Cu1 Ni1 S4, Cl substitutional on S (site 2 of 2) in a sheet, substitution level 1/24; HSE12; electronic density of states near the Fermi level (within about 0.4 eV): 0.225 states/eV per atom
rhombohedral Br6 Ga1 Na1 Pb2 (space group R3, No. 146); r2SCAN shifted to the HSE06 gap+SOC; long-wavelength refractive index: 2.17; high-frequency dielectric constant: 4.72; n at 589 nm: 2.35; optical birefringence (λ → ∞): 0.010; double refraction for 589 nm light: 0.012; direct optical absorption onset E_onset at 1 μm⁻¹: 2.45 eV
olivine magnesium orthosilicate, N substitutional on O, Wyckoff position 4c at (0.41, 0.25, 0.27), growth conditions giving the defect its lowest formation energy; r2SCAN with HSE06 band edges; defect formation energy of the +1 charge state for E_F at the valence band edge: 1.48 eV; defect formation energy of the 0 charge state for E_F at the valence band edge: 2.56 eV; defect formation energy of the -1 charge state for E_F at the valence band edge: 5.43 eV
tetragonal Au2 Ga1 Ge1 Sr1 (space group P4/nmm, No. 129); DFT-r2SCAN; free-carrier plasma energy without interband screening: 5.30 eV; unscreened plasma energy (minimum over polarisation directions): 5.04 eV; lowest plasmon energy: 12.76 eV; localised surface plasmon Q factor (−ε_1/ε_2) for 633 nm light: 0.01; solar absorptance α_s (opaque): 37 %; VLT (10 nm film): 26 %
cubic Cr3 Ni1 (space group Pm-3n, No. 223), (001) in-plane biaxial strain of -0.5%; DFT-r2SCAN; cell volume per atom: 11 Å³ per atom
hexagonal C2 S1 Sn1 Zr4 (space group P-6m2, No. 187); DFT-r2SCAN; 4d-projected local density of states at the Fermi level per eV per zirconium atom: 0.55; 5s-projected local density of states at the Fermi level per eV per tin atom: 0.052; 5p-projected local density of states at the Fermi level per eV per tin atom: 0.40; 2p-projected local density of states at the Fermi level per eV per carbon atom: 0.077; 3p-projected local density of states at the Fermi level per eV per sulfur atom: 0.051
monoclinic Ag1 O3 Te1 (space group P21/m, No. 11); DFT-r2SCAN; average vibrational frequency of the silver atoms: 73 cm-1; average vibrational frequency of the tellurium atoms: 209 cm-1; average vibrational frequency of the oxygen atoms: 416 cm-1
Ta(110)–Sr-ended SrHfO3(010) (orthorhombic perovskite type) interface; r2SCAN+rVV10 (remark: this method failed a lab check: a work of adhesion's change between two substrates); ideal work of separation: 1.38 J/m2; interfacial work of adhesion (bounded above by 2γ of the metal): 1.38 J/m2; Young–Dupré contact angle: 121 deg
MnSn(BO3)2 (space group R-3); r2SCAN+U; d_NN(B–O): 1.38 Å; d_NN(Sn–O): 2.07 Å; d_NN(Mn–O): 2.21 Å
monoclinic Ag1 Au1 Pd3 (space group C2/m, No. 12); DFT-r2SCAN; zz component of the Ag electric-field-gradient tensor in its principal axis system: -1.18 ×10²¹ V/m²; quadrupole asymmetry parameter for silver: 0.34
Sc3RhCo2 (space group I4/mmm), at 3 GPa; BEEF-vdW; magnetic moment: 0.0 Bohr magnetons per atom
orthorhombic F2 Se1 W1 (space group Pnnm, No. 58); r2SCAN+U+rVV10; site magnetic moment (max.): 1.40 Bohr magnetons; saturation magnetization: 0.00 T; energy by which FM order is favored over the best competing order: -89 meV per magnetic atom
monolayer MoSSe (S side down)/Mg(0001); r2SCAN+rVV10; unrelaxed work of adhesion: 0.708 J/m2; sheet-to-surface distance: 2.611 Å; WF of the contact: 3.815 eV
monoclinic Al4 Cu1 Mo8 Nb2 Pt1 (space group Cm, No. 8); HSE12+SOC; electronic density of states near the Fermi level (within about 0.4 eV): 0.371 states/eV per atom
monoclinic Ga8 Mo2 W1 (space group C2/m, No. 12); DFT-r2SCAN; cell volume per atom: 15 Å³ per atom
Fm-3m NdS(100) on I4/mmm Sr2TiO4(001), fit 2; r2SCAN+rVV10 (remark: this method failed a lab check: work of separation); ideal work of separation: 0.636 J/m2